Simulation summary

zinc-blende SiGe [F-43m] / DFT (PBE) / unit cell volume (8 atoms): 175.7 Å³
Cs6Au4BrCl [I4/mmm] / r2SCAN meta-GGA / unit-cell volume: 931.8 Å³ / number of atoms in the cell: 24 / volume per atom: 38.82 Å³
MoRbF₆ [P4₂/mcm, tetragonal] / DFT (PBE) / cell volume V (16 atoms): 313.6 Å³
ZnPd₃Ag₂ [P4/mmm, tetragonal] / N12 / volume of the conventional unit cell: 91.48 Å³ / number of formula units Z: 1 / volume per atom: 15.25 Å³